Simulation summary

Sc3InO in Imma / r2SCAN / ħω_p: 2.02 eV / RMS Fermi velocity: 2.49 ×10⁵ m/s / ρ0λ product: 32.0 ×10⁻¹⁶ Ω m² / minimum plasma energy ħω_p: 1.61 eV / largest principal plasma frequency: 2.27 eV / ρλ along the most favorable axis: 27.0 ×10⁻¹⁶ Ω m²
Hf2ZrIr in Cmcm / r2SCAN / ħω_p: 3.56 eV / RMS Fermi velocity: 2.83 ×10⁵ m/s / ρ0λ product: 12.1 ×10⁻¹⁶ Ω m² / minimum plasma energy ħω_p: 2.42 eV / largest principal plasma frequency: 4.77 eV / ρλ along the most favorable axis: 7.12 ×10⁻¹⁶ Ω m²
hexagonal Ti6AlAs2 in P-62m, No. 189 / r2SCAN / ħω_p: 2.09 eV / RMS Fermi velocity: 2.80 ×10⁵ m/s / ρ0λ product: 31.9 ×10⁻¹⁶ Ω m² / minimum plasma energy ħω_p: 1.58 eV / largest principal plasma frequency: 2.86 eV / ρλ along the most favorable axis: 17.3 ×10⁻¹⁶ Ω m²
VWRu2 in P4/mmm / r2SCAN / ħω_p: 4.99 eV / RMS Fermi velocity: 4.91 ×10⁵ m/s / ρ0λ product: 11.3 ×10⁻¹⁶ Ω m² / minimum plasma energy ħω_p: 3.44 eV / largest principal plasma frequency: 5.60 eV / ρλ along the most favorable axis: 9.30 ×10⁻¹⁶ Ω m²
tetragonal La2Ni4AlSn3 in P-4m2, No. 115 / r2SCAN / ħω_p: 3.92 eV / RMS Fermi velocity: 4.02 ×10⁵ m/s / ρ0λ product: 14.1 ×10⁻¹⁶ Ω m² / minimum plasma energy ħω_p: 2.96 eV / largest principal plasma frequency: 4.32 eV / ρλ along the most favorable axis: 11.3 ×10⁻¹⁶ Ω m²
Cu5As in Cmmm / r2SCAN / ħω_p: 6.62 eV / RMS Fermi velocity: 8.32 ×10⁵ m/s / ρ0λ product: 9.72 ×10⁻¹⁶ Ω m² / minimum plasma energy ħω_p: 6.10 eV / largest principal plasma frequency: 7.11 eV / ρλ along the most favorable axis: 8.64 ×10⁻¹⁶ Ω m²
HfCo2Sn2 in Pmmn / r2SCAN / ħω_p: 3.16 eV / RMS Fermi velocity: 5.05 ×10⁵ m/s / ρ0λ product: 26.6 ×10⁻¹⁶ Ω m² / minimum plasma energy ħω_p: 1.38 eV / largest principal plasma frequency: 3.91 eV / ρλ along the most favorable axis: 17.0 ×10⁻¹⁶ Ω m²
tetragonal La2PdCu3As4 in P-4m2, No. 115 / r2SCAN / ħω_p: 4.03 eV / RMS Fermi velocity: 6.46 ×10⁵ m/s / ρ0λ product: 21.9 ×10⁻¹⁶ Ω m² / minimum plasma energy ħω_p: 2.01 eV / largest principal plasma frequency: 4.73 eV / ρλ along the most favorable axis: 16.7 ×10⁻¹⁶ Ω m²
orthorhombic VPd6Zn5 in Cmmm, No. 65 / r2SCAN / ħω_p: 3.13 eV / RMS Fermi velocity: 4.07 ×10⁵ m/s / ρ0λ product: 22.3 ×10⁻¹⁶ Ω m² / minimum plasma energy ħω_p: 2.57 eV / largest principal plasma frequency: 3.60 eV / ρλ along the most favorable axis: 16.9 ×10⁻¹⁶ Ω m²
K3NpSn2S6 in C2/m / r2SCAN+rVV10 / ħω_p: 1.25 eV / RMS Fermi velocity: 2.31 ×10⁵ m/s / ρ0λ product: 79.1 ×10⁻¹⁶ Ω m² / minimum plasma energy ħω_p: 0.10 eV / largest principal plasma frequency: 1.55 eV / ρλ along the most favorable axis: 51.6 ×10⁻¹⁶ Ω m²
hexagonal LaSc2Ni9 in P63/mmc, No. 194 / r2SCAN / ħω_p: 2.60 eV / RMS Fermi velocity: 1.99 ×10⁵ m/s / ρ0λ product: 16.2 ×10⁻¹⁶ Ω m² / minimum plasma energy ħω_p: 2.58 eV / largest principal plasma frequency: 2.64 eV / ρλ along the most favorable axis: 15.9 ×10⁻¹⁶ Ω m²
orthorhombic MgCoB4 in Pbam, No. 55 / r2SCAN / ħω_p: 2.13 eV / RMS Fermi velocity: 3.62 ×10⁵ m/s / ρ0λ product: 41.7 ×10⁻¹⁶ Ω m² / minimum plasma energy ħω_p: 1.61 eV / largest principal plasma frequency: 2.45 eV / ρλ along the most favorable axis: 34.0 ×10⁻¹⁶ Ω m²